NaMnAsO$_4$ in I$\bar{4}$, tetragonal was studied in SevenNet-0 (machine-learned potential), where its cell volume V equals 231.3 Å³ and its number of formula units Z equals 2. ScTi$_3$ in P6$_3$/mmc, hexagonal was studied in r2SCAN, where its cell volume V equals 151.0 Å³ and its number of atoms in the cell equals 8. CsHf2OTe2 in P4/mmm was studied in r²SCAN+rVV10, where its cell volume V equals 163.1 Å³ and its number of atoms in the cell equals 6. SiSn in Imm2, orthorhombic was studied in PBE, where its cell volume V equals 554.7 Å³, its number of formula units Z equals 10 and its volume per atom equals 27.74 Å³.